| compound | space group | functional | permittivity at 633 nm (ε1) | permittivity at 633 nm (ε2) |
|---|---|---|---|---|
| LuPd5As | P4/mmm, No. 123 | r2SCAN | -2.1 | 31 |
| Mg5Pd6Al | Immm | r2SCAN | -8.9 | 6.3 |
| SrIrPd2Al4 | R-3m | r2SCAN | -6.9 | 13 |
| Ta4Sb | I4/m, No. 87 | r2SCAN | 9.0 | 22 |
| SmPtGe | Pnma, No. 62 | r2SCAN | 0.71 | 15 |
| LaPt2Zn3 | P6/mmm, No. 191 | r2SCAN | -9.2 | 10 |
| BaNi4As3 | P4/mmm, No. 123 | r2SCAN | -6.4 | 12 |
| Co2NiPd | P4/nmm | r2SCAN | -14 | 23 |
| Mg2Pt4Al3 | Cmce, No. 64 | r2SCAN | -11 | 14 |
| Sc4MgRhIr2 | R-3m, No. 166 | r2SCAN | -5.2 | 17 |
| K3Ag2PdCl9 | P-3m1 | r2SCAN+rVV10 | -1.7 | 3.2 |
| BaNiSi3 | I4mm, No. 107 | r2SCAN | 4.0 | 15 |
| Ca2Pd3AgAs4 | P-4m2 | r2SCAN | -7.4 | 7.9 |
| Cu2SnTe4 | I-42m, No. 121 | r2SCAN+rVV10 | 1.8 | 4.2 |
| V2CuGa | Pmmm, No. 47 | r2SCAN | 13 | 26 |
| BaCuSnP | P4/nmm, No. 129 | r2SCAN+rVV10 | -1.3 | 4.4 |
| Y2Pd3CuSn4 | P-4m2, No. 115 | r2SCAN | -3.6 | 13 |
| ScRuP | P-62m, No. 189 | r2SCAN | 14 | 19 |
| CaMgPt2Ga4 | Amm2, No. 38 | r2SCAN | -6.3 | 18 |
| LaPt3Ge | Cmcm, No. 63 | r2SCAN | 0.76 | 18 |
| Ti2Pd3Pt3 | P63/mmc, No. 194 | r2SCAN | 14 | 43 |
| Ti3MoGa4 | Pmn21 | r2SCAN | 5.7 | 23 |
| V2Ru3Pt3 | Pmmm | r2SCAN | -5.2 | 51 |
| Rh2InSn | P4/mmm | r2SCAN | 3.3 | 17 |